orthorhombic MnFePd<sub>2</sub> [Pmmm, orthorhombic] | PET-OMat-S (machine-learned potential) | unit cell volume: 51.48 Å³ | number of formula units Z: 1